DFT results

Within PBEsol on HSE06 bands + spin-orbit coupling, hole carriers in RhScF6 (R-3, rhombohedral) (remark: At their thermal speed the carriers would travel less than 0.5 nm between collisions, so transport in bands, which the calculation assumes, doesn't hold) is found to have a conductivity mass at 300 K (a) of 42 m_e and a conductivity mass at 300 K (c) of 11 m_e.